According to r²SCAN, Zr2FeIr9 (No. 123) has an energy above hull (E_hull) of 24 meV/atom, an atomisation energy per atom of 7.23 eV/atom, a density of states at the Fermi level of 0.68 per eV per atom, an unrenormalised electronic heat capacity coefficient of 19.2 mJ/(mol K²), a mass density of 18.23 g cm⁻³ and a ΔEf with SOC of -0.541 eV/atom.
At the r²SCAN+rVV10 level, BaPb2Sb2 (No. 166) shows an energy above hull (E_hull) of 0.0 meV/atom, an atomisation energy per atom of 3.40 eV/atom, a density of states at the Fermi level of 0.009 per eV per atom, an unrenormalised electronic heat capacity coefficient of 0.10 mJ/(mol K²), a mass density of 7.27 g cm⁻³ and a ΔEf with SOC of -0.572 eV/atom.
At the r²SCAN level, V2CuSb3 (No. 115) shows an energy above hull (E_hull) of 123 meV/atom, an atomisation energy per atom of 3.55 eV/atom, a density of states at the Fermi level of 0.23 per eV per atom, an unrenormalised electronic heat capacity coefficient of 3.18 mJ/(mol K²), a mass density of 7.96 g cm⁻³ and a ΔEf with SOC of -0.066 eV/atom.
At the r²SCAN level, CoZr3Se6 (No. 148) shows an energy above hull (E_hull) of 53 meV/atom, an atomisation energy per atom of 5.06 eV/atom, a density of states at the Fermi level of 0.38 per eV per atom, an unrenormalised electronic heat capacity coefficient of 8.9 mJ/(mol K²) and a mass density of 5.96 g cm⁻³.
According to r²SCAN, Ti6C2O3N (C2/m) has an energy above hull (E_hull) of 6 meV/atom, an atomisation energy per atom of 6.81 eV/atom, a density of states at the Fermi level of 0.43 per eV per atom, an unrenormalised electronic heat capacity coefficient of 12.2 mJ/(mol K²) and a mass density of 5.23 g cm⁻³.
At the r²SCAN level, PdCrTe3 (No. 148) shows an energy above hull (E_hull) of 91 meV/atom, an atomisation energy per atom of 3.19 eV/atom, a density of states at the Fermi level of 0.58 per eV per atom, an unrenormalised electronic heat capacity coefficient of 6.85 mJ/(mol K²), a mass density of 7.22 g cm⁻³ and a ΔEf with SOC of -0.311 eV/atom.
According to r²SCAN, La2RuPdC (P4/mmm) has an energy above hull (E_hull) of 88 meV/atom, an atomisation energy per atom of 5.61 eV/atom, a density of states at the Fermi level of 0.50 per eV per atom, an unrenormalised electronic heat capacity coefficient of 5.90 mJ/(mol K²) and a mass density of 7.61 g cm⁻³.
According to r²SCAN, Hf3Fe2Ga6 (Pmmn) has an energy above hull (E_hull) of 1 meV/atom, an atomisation energy per atom of 4.57 eV/atom, a density of states at the Fermi level of 0.35 per eV per atom, an unrenormalised electronic heat capacity coefficient of 9.2 mJ/(mol K²), a mass density of 10.06 g cm⁻³ and a ΔEf with SOC of -0.436 eV/atom.
According to r²SCAN, HfZrSbP (P-3m1) has an energy above hull (E_hull) of 0.0 meV/atom, an atomisation energy per atom of 5.69 eV/atom, a density of states at the Fermi level of 0.23 per eV per atom, an unrenormalised electronic heat capacity coefficient of 2.16 mJ/(mol K²), a mass density of 8.38 g cm⁻³ and a ΔEf with SOC of -1.198 eV/atom.
According to r²SCAN, Mn3C2 (No. 62) has an energy above hull (E_hull) of 86 meV/atom, an atomisation energy per atom of 4.97 eV/atom, a density of states at the Fermi level of 0.46 per eV per atom, an unrenormalised electronic heat capacity coefficient of 5.40 mJ/(mol K²) and a mass density of 6.85 g cm⁻³.
At the r²SCAN level, Ca3Au4Ga4 (Immm) shows an energy above hull (E_hull) of 1 meV/atom, an atomisation energy per atom of 3.54 eV/atom, a density of states at the Fermi level of 0.37 per eV per atom, an unrenormalised electronic heat capacity coefficient of 9.5 mJ/(mol K²), a mass density of 8.69 g cm⁻³ and a ΔEf with SOC of -0.714 eV/atom.
At the r²SCAN level, SrAlSn (No. 187) shows an energy above hull (E_hull) of 21 meV/atom, an atomisation energy per atom of 3.39 eV/atom, a density of states at the Fermi level of 0.32 per eV per atom, an unrenormalised electronic heat capacity coefficient of 2.25 mJ/(mol K²), a mass density of 4.42 g cm⁻³ and a ΔEf with SOC of -0.509 eV/atom.
At the r²SCAN level, CaAuZn2Ga (No. 44) shows an energy above hull (E_hull) of 49 meV/atom, an atomisation energy per atom of 2.71 eV/atom, a density of states at the Fermi level of 0.43 per eV per atom, an unrenormalised electronic heat capacity coefficient of 5.10 mJ/(mol K²), a mass density of 7.49 g cm⁻³ and a ΔEf with SOC of -0.464 eV/atom.
According to r²SCAN+U+rVV10, MnOCl3 (No. 136) has an energy above hull (E_hull) of 271 meV/atom, a density of states at the Fermi level of 0.41 per eV per atom, an unrenormalised electronic heat capacity coefficient of 4.80 mJ/(mol K²) and a mass density of 3.00 g cm⁻³.
According to r²SCAN, Y5RuPd2 (No. 55) has an energy above hull (E_hull) of 29 meV/atom, an atomisation energy per atom of 4.97 eV/atom, a density of states at the Fermi level of 0.59 per eV per atom, an unrenormalised electronic heat capacity coefficient of 11.20 mJ/(mol K²) and a mass density of 6.37 g cm⁻³.
At the r²SCAN level, Ag3AuSe3 (No. 2) shows an energy above hull (E_hull) of 93 meV/atom, an atomisation energy per atom of 2.84 eV/atom, a density of states at the Fermi level of 0.44 per eV per atom, an unrenormalised electronic heat capacity coefficient of 7.21 mJ/(mol K²), a mass density of 7.91 g cm⁻³ and a ΔEf with SOC of -0.038 eV/atom.
At the r²SCAN level, Mn2Au8Al (No. 12) shows an energy above hull (E_hull) of 34 meV/atom, an atomisation energy per atom of 3.63 eV/atom, a density of states at the Fermi level of 0.27 per eV per atom, an unrenormalised electronic heat capacity coefficient of 6.9 mJ/(mol K²), a mass density of 15.34 g cm⁻³ and a ΔEf with SOC of -0.240 eV/atom.
At the r²SCAN level, Mg3Al (Imm2) shows an energy above hull (E_hull) of 45 meV/atom, an atomisation energy per atom of 2.15 eV/atom, a density of states at the Fermi level of 0.39 per eV per atom, an unrenormalised electronic heat capacity coefficient of 3.64 mJ/(mol K²) and a mass density of 2.01 g cm⁻³.
At the r²SCAN level, Fe2Ni9Al (No. 123) shows an energy above hull (E_hull) of 0.0 meV/atom, an atomisation energy per atom of 4.80 eV/atom, a density of states at the Fermi level of 0.49 per eV per atom, an unrenormalised electronic heat capacity coefficient of 13.8 mJ/(mol K²) and a mass density of 8.47 g cm⁻³.
At the r²SCAN+rVV10 level, Ba2Sr4Bi3F2 (No. 139) shows an energy above hull (E_hull) of 62 meV/atom, an atomisation energy per atom of 3.89 eV/atom, a density of states at the Fermi level of 0.46 per eV per atom, an unrenormalised electronic heat capacity coefficient of 11.9 mJ/(mol K²), a mass density of 5.91 g cm⁻³ and a ΔEf with SOC of -1.903 eV/atom.
At the r²SCAN level, Rh5PtGa6 (No. 71) shows an energy above hull (E_hull) of 39 meV/atom, an atomisation energy per atom of 4.85 eV/atom, a density of states at the Fermi level of 0.29 per eV per atom, an unrenormalised electronic heat capacity coefficient of 8.0 mJ/(mol K²), a mass density of 11.35 g cm⁻³ and a ΔEf with SOC of -0.677 eV/atom.
According to r²SCAN, PdAu5Bi4 (No. 79) has an energy above hull (E_hull) of 47 meV/atom, an atomisation energy per atom of 3.06 eV/atom, a density of states at the Fermi level of 0.43 per eV per atom, an unrenormalised electronic heat capacity coefficient of 10.1 mJ/(mol K²), a mass density of 13.97 g cm⁻³ and a ΔEf with SOC of 0.020 eV/atom.
According to r²SCAN, BaSrIn2Sn2 (No. 194) has an energy above hull (E_hull) of 0.0 meV/atom, an atomisation energy per atom of 3.21 eV/atom, a density of states at the Fermi level of 0.11 per eV per atom, an unrenormalised electronic heat capacity coefficient of 1.56 mJ/(mol K²), a mass density of 5.79 g cm⁻³ and a ΔEf with SOC of -0.687 eV/atom.
According to r²SCAN, Cu8Au4In (Pmm2) has an energy above hull (E_hull) of 93 meV/atom, an atomisation energy per atom of 3.62 eV/atom, a density of states at the Fermi level of 0.32 per eV per atom, an unrenormalised electronic heat capacity coefficient of 9.6 mJ/(mol K²), a mass density of 12.23 g cm⁻³ and a ΔEf with SOC of 0.002 eV/atom.